r2SCAN+rVV10 gives tetragonal Tl₂HgSnS₄ (I4̄2m) a volume of the conventional unit cell of 407.5 Å³ and a number of atoms in the cell of 16. revPBE gives tetragonal Cu₂PF (P4̄m2) a unit-cell volume of 60.19 Å³ and a number of atoms in the cell of 4. r2SCAN+rVV10 predicts that trigonal Li₄In₇AlGe₄Sb₄ (P3m1) has a volume of the unit cell of 512.6 Å³, a number of formula units Z of 1 and a volume per atom of 25.63 Å³. DFT-r2SCAN gives triclinic Al₂B₂PAs₃ (P1) a volume of the conventional unit cell of 140.0 Å³ and a number of formula units Z of 1. r2SCAN+rVV10 predicts that GaN (Fmm2) has a cell volume V (Z = 4) of 103.9 Å³ and a volume per atom of 12.98 Å³. PET-OMAD-S (machine-learned potential) gives Ga2AlN3 (I-4m2) a conventional cell volume of 132.9 Å³, a number of atoms in the cell of 12 and a volume per atom of 11.08 Å³. r2SCAN+rVV10 predicts that monoclinic Sb₂SeSI₂ (Pm) has a unit cell volume (6 atoms) of 195.3 Å³. AM05 predicts that CoCN2 (P63/mmc) has a volume of the unit cell (Z = 2) of 68.34 Å³ and a volume per atom of 8.542 Å³. DFT-r2SCAN gives KIF2 (P63/mmc) a volume of the unit cell (8 atoms) of 206.4 Å³. GFN1-xTB (tight binding) predicts that rhombohedral Pb₃CdTe₄ (R3̄m) has a unit-cell volume (hexagonal axes, Z = 3) of 715.2 Å³ and a volume per atom of 29.80 Å³. r2SCAN+D3(BJ) gives Mo3Re2S10 (Cm) a volume of the conventional unit cell of 535.0 Å³, a number of formula units Z of 2 and a volume per atom of 17.83 Å³. DFT-PBEsol predicts that trigonal Cd₂MgS₃ (P3m1) has a cell volume V (Z = 1) of 144.2 Å³. Tersoff (force field) predicts that 10H-silicon carbide (P3m1) has a volume of the conventional unit cell of 207.1 Å³, a number of formula units Z of 10 and a volume per atom of 10.36 Å³. r2SCAN+rVV10 predicts that CsAuO (Pnma) has a volume of the unit cell (12 atoms) of 341.5 Å³ and a volume per atom of 28.46 Å³. r2SCAN+rVV10 gives tetragonal CsIr₄Al₃Ge (P4/nmm) a volume of the conventional unit cell (Z = 2) of 320.0 Å³. DFT-PBEsol gives Ge5SiN8 (R-3m) a conventional cell volume (hexagonal axes) of 405.7 Å³ and a number of formula units Z of 3. DFT-PBEsol predicts that tetragonal HgTe (mercuric telluride) (P4₂/mnm) has a conventional cell volume (Z = 4) of 292.7 Å³. PET-MAD-S 1.6 (machine-learned potential) gives cubic K₃ScF₆ (Fm3̄m) a unit cell volume (40 atoms) of 712.6 Å³. DFT-r2SCAN predicts that tetragonal SrHg₃Ge (I4mm) has a unit cell volume (Z = 2) of 255.6 Å³. DFT-r2SCAN predicts that tetragonal Hf₈Ge₃Si₅O₃₂ (P4̄) has a unit cell volume (48 atoms) of 477.6 Å³. DFT-r2SCAN gives orthorhombic CoGa₃ (Cmcm) a volume of the unit cell (16 atoms) of 228.0 Å³. rev-vdW-DF2 predicts that monoclinic ZrPtSb₂Br₂ (Pm) has a unit-cell volume of 161.1 Å³ and a number of formula units Z of 1. DFT-PBEsol predicts that PbCl2-type barium chloride has a unit-cell volume (Z = 4) of 339.1 Å³ and a volume per atom of 28.26 Å³. DFT-HSE06 gives monoclinic Na₂CuF₄ (P2₁/c) a volume of the unit cell of 173.6 Å³ and a number of formula units Z of 2. rev-vdW-DF2 predicts that RbNaCaH4 (I4mm) has a cell volume (Z = 2) of 262.2 Å³ and a volume per atom of 18.73 Å³. r2SCAN+U gives Fe21O23 (P1) a cell volume (44 atoms) of 459.8 Å³. DFT-r2SCAN gives hexagonal ZrRu₆P₄ (P6̄m2) a unit-cell volume (11 atoms) of 150.3 Å³ and a volume per atom of 13.66 Å³. r2SCAN+U gives tetragonal La₂CoGaO₆ (P4/m) a unit-cell volume (Z = 1) of 113.3 Å³ and a volume per atom of 11.33 Å³. PET-OMAD-S (machine-learned potential) predicts that rhombohedral Sc₄GaN₅ (R3̄m) has a cell volume (hexagonal axes) of 323.4 Å³ and a number of formula units Z of 3. SCAN+rVV10 gives monoclinic LuAgTeSe (P2/m) a unit-cell volume of 201.7 Å³ and a number of atoms in the cell of 8. DFT-r2SCAN predicts that orthorhombic Ti₃Si₇ (Cmcm) has a unit-cell volume (40 atoms) of 573.6 Å³. MACE-MPA-0 (machine-learned potential) predicts that tetragonal Y₂Sc₂InN₅ (I4mm) has a unit-cell volume of 264.9 Å³, a number of atoms in the cell of 20 and a volume per atom of 13.24 Å³.